NbV2MoB4 (Amm2) | r2SCAN meta-GGA | conventional cell volume (16 atoms): 159.2 Å³
Pb3Zn3Se5Te (P3m1) | DFT (PBEsol) | conventional cell volume: 361.1 Å³ | number of atoms in the cell: 12